DFT results

PBEsol+DMFT gives Co8Ni2Pt (space group C2/m, No. 12) a maximum long-time d-shell magnetic moment in the paramagnetic phase of 0.998 μ_B, a largest instantaneous d-shell magnetic moment of 1.686 μ_B and a quasiparticle mass enhancement 1/Z of 2.595.
PBEsol+DMFT predicts that neutral interstitial Cr (Cr(i)) in CrPd5P (space group P4/mmm, No. 123) (calculated in a cell of 28 atoms) has a maximum long-time d-shell magnetic moment in the paramagnetic phase of 4.314 μ_B and a largest instantaneous d-shell magnetic moment of 4.405 μ_B.
PBEsol+DMFT predicts that MnAlSi (space group I4mm) has a maximum long-time d-shell magnetic moment in the paramagnetic phase of 0.000 μ_B and a largest instantaneous d-shell magnetic moment of 1.744 μ_B.
PBEsol+DMFT gives TaW2Mo2C5 (space group P3m1, No. 156) a maximum long-time d-shell magnetic moment in the paramagnetic phase of 0.058 μ_B, a largest instantaneous d-shell magnetic moment of 1.705 μ_B and a quasiparticle mass enhancement 1/Z of 1.018.
PBEsol+DMFT predicts that Ti4CoZn3 (space group P4/mmm, No. 123) has a maximum long-time d-shell magnetic moment in the paramagnetic phase of 0.431 μ_B, a largest instantaneous d-shell magnetic moment of 1.748 μ_B and a quasiparticle mass enhancement 1/Z of 1.391.
PBEsol+DMFT gives HfMoSi (space group P-62m) a maximum long-time d-shell magnetic moment in the paramagnetic phase of 0.254 μ_B, a largest instantaneous d-shell magnetic moment of 1.756 μ_B and a quasiparticle mass enhancement 1/Z of 1.134.
PBEsol+DMFT predicts that Ca2CoNi3 (space group C2/m) has a maximum long-time d-shell magnetic moment in the paramagnetic phase of 0.644 μ_B, a largest instantaneous d-shell magnetic moment of 1.447 μ_B and a quasiparticle mass enhancement 1/Z of 1.882.
PBEsol+DMFT predicts that Fe2Co2Ge (space group R-3m, No. 166) has a maximum long-time d-shell magnetic moment in the paramagnetic phase of 2.255 μ_B and a largest instantaneous d-shell magnetic moment of 2.562 μ_B.